DFT results

trigonal Sn3Ge5 (space group P3m1) / DFT-PBE / unit-cell volume 227.5 Å³ / number of formula units Z 1 / volume per atom 28.44 Å³
tetragonal YFeSi (space group P4/nmm) / DFT (LDA) / unit-cell volume 100.1 Å³ / number of atoms in the cell 6 / volume per atom 16.68 Å³
orthorhombic ZnMn2S3 (space group Cmc21) / DFT-r2SCAN / unit-cell volume 500.2 Å³ / number of formula units Z 4
orthorhombic Rh (space group Cmcm) / PET-OMat-S (machine-learned potential) / unit-cell volume 227.9 Å³ / number of atoms in the cell 16
orthorhombic SrYPtGa (space group Amm2) / DFT-PBEsol / unit-cell volume 201.5 Å³ / number of formula units Z 2
monoclinic BiScIn2S6 (space group P21/m) / r2SCAN+rVV10 / unit-cell volume (Z = 2) 494.4 Å³
cubic Sc5Mg3Ni2Cd2 (space group F-43m) / DFT-r2SCAN / unit-cell volume 1966 Å³ / number of atoms in the cell 96
rhombohedral LaInH6 (space group R-3m) / MACE-MPA-0 (machine-learned potential) / unit-cell volume (hexagonal axes, 24 atoms) 256.9 Å³ / volume per atom 10.71 Å³